TaMoIr2 (I-4m2, no. 119)
functional: HSE12s
unit cell volume: 120.7 Å³
number of atoms in the cell: 8
volume per atom: 15.09 Å³

Hf2Zr2Pb2C3 (P-3m1, no. 164)
functional: r²SCAN
unit cell volume (9 atoms): 156.5 Å³

MgZn3SeTe2S (Pm, no. 6)
functional: PET-OMat-S (machine-learned potential)
cell volume: 213.3 Å³
number of formula units Z: 1

Sc2IrIn (Fm-3m, no. 225)
functional: r²SCAN+rVV10
volume of the unit cell (16 atoms): 301.8 Å³

tungsten (W) (P6/mmm, no. 191)
functional: r²SCAN
cell volume V (3 atoms): 48.84 Å³

TaRe2Te3 (Pm, no. 6)
functional: r²SCAN+rVV10
unit cell volume: 328.6 Å³
number of atoms in the cell: 12

RuCoNiAl3 (P4mm, no. 99)
functional: HSE12
unit cell volume: 72.16 Å³
number of atoms in the cell: 6

Mn3Pd12Pt (P4/mmm, no. 123)
functional: r²SCAN
cell volume (16 atoms): 238.4 Å³

LaRuSi3 (I4mm, no. 107)
functional: vdW-DF2
cell volume V: 197.7 Å³
number of formula units Z: 2

Ir2O3F (P2/m)
functional: r²SCAN
cell volume V: 293.5 Å³
number of atoms in the cell: 24

InSi (Cccm, no. 66)
functional: GGA-PBEsol
cell volume V: 3701 Å³
number of atoms in the cell: 160

Tl2AlH5 (P4/mmm, no. 123)
functional: HSE
unit cell volume (Z = 1): 126.9 Å³

WOBr2I2 (P-1)
functional: r²SCAN+rVV10
volume of the unit cell (Z = 1): 170.8 Å³

LaNi2Zn (Pnma)
functional: GGA-PBE
volume of the unit cell (16 atoms): 283.5 Å³
volume per atom: 17.72 Å³

Zn2SeTe (P2, no. 3)
functional: MACE-MPA-0 (machine-learned potential)
unit cell volume (12 atoms): 288.0 Å³

MnCu2 (Immm)
functional: PET-OMat-S (machine-learned potential)
remark: doubtful: it relaxed to a cell whose proportions differ from the given one's by over 8%
conventional cell volume (6 atoms): 75.81 Å³